First-principles data

DFT (r2SCAN) gives PrCuAl (space group P-62m) a conventional cell volume of 187.6 Å³ and a number of atoms in the cell of 9.

MACE-MPA-0 (machine-learned potential) gives ordered NiGe₀.₅Si₀.₅ (space group P2₁/m) a conventional cell volume of 103.1 Å³, a number of atoms in the cell of 8 and a volume per atom of 12.89 Å³.

DFT (r2SCAN) predicts that PrPtSn (space group Pnma) has a conventional cell volume of 282.8 Å³ and a number of atoms in the cell of 12.

OFR2 gives Ti2Ga (space group P63/mmc) a conventional cell volume (6 atoms) of 94.26 Å³.

MACE-MPA-0 (machine-learned potential) predicts that ordered PtNiGe₀.₅Si₁.₅ (space group Pm) has a conventional cell volume (8 atoms) of 112.8 Å³ and a volume per atom of 14.10 Å³.

DFT (PBE) predicts that Pb₃GeSSeTe₂ (space group Pmm2) has a conventional cell volume of 241.9 Å³, a number of formula units Z of 1 and a volume per atom of 30.24 Å³.

DFT (PBE) predicts that AuCuNiSn (space group F-43m) has a conventional cell volume (Z = 4) of 253.9 Å³.

MACE-MPA-0 (machine-learned potential) predicts that MgCuO₂ (space group P-4m2) has a conventional cell volume (Z = 1) of 43.32 Å³.

DFT (r2SCAN) gives Ba₂BiCdO₆ (space group Fm-3m) a conventional cell volume of 616.8 Å³, a number of atoms in the cell of 40 and a volume per atom of 15.42 Å³.

DFT (r2SCAN) gives U4HfN5 (space group I4/mmm) a conventional cell volume of 279.8 Å³ and a number of formula units Z of 2.

DFT (r2SCAN) predicts that V2MoRuP4 (space group Fmm2) has a conventional cell volume (32 atoms) of 436.8 Å³ and a volume per atom of 13.65 Å³.

DFT (r2SCAN) gives ZrWVN₂ (space group Cc) a conventional cell volume of 234.9 Å³, a number of formula units Z of 4 and a volume per atom of 11.75 Å³.

DFT (PBEsol) predicts that Cu4ZnCdPb2Te8 (space group Amm2) has a conventional cell volume of 947.0 Å³, a number of atoms in the cell of 32 and a volume per atom of 29.59 Å³.

DFT (r2SCAN) gives Pt₂AgCu₄ (space group R3m) a conventional cell volume (hexagonal axes, Z = 3) of 285.1 Å³.

PET-OMAD-S (machine-learned potential) predicts that La₃ScAs₄ (space group Pm-3m) has a conventional cell volume of 215.9 Å³ and a number of formula units Z of 1.

r2SCAN+D3(BJ) gives Cd₂SeTe (space group P3m1) a conventional cell volume of 126.2 Å³ and a number of formula units Z of 1.

DFT (PBEsol) gives Y₂Rh₂Zn (space group C2/c) a conventional cell volume (Z = 4) of 386.8 Å³.

MS1 gives MgHfCo₂ (space group Fm-3m) a conventional cell volume of 223.7 Å³ and a number of atoms in the cell of 16.

DFT (PBEsol) predicts that LuS₂ (space group C2/m) has a conventional cell volume (12 atoms) of 250.6 Å³.

rev-vdW-DF2 predicts that villiaumite (NaF) has a conventional cell volume of 100.6 Å³ and a number of atoms in the cell of 8.

DFT (PBEsol) gives Na3SbS4 (space group I-43m) a conventional cell volume of 359.7 Å³, a number of atoms in the cell of 16 and a volume per atom of 22.48 Å³.

DFT (PBE) gives ordered Ba₀.₅Sr₀.₅F₂ (space group R-3m) a conventional cell volume (hexagonal axes, 18 atoms) of 335.5 Å³ and a volume per atom of 18.64 Å³.

r2SCAN+rVV10 predicts that NaPbLaF₆ (space group P3) has a conventional cell volume of 127.7 Å³ and a number of atoms in the cell of 9.

DFT (PBEsol) gives AuLi (space group P213) a conventional cell volume (8 atoms) of 119.0 Å³.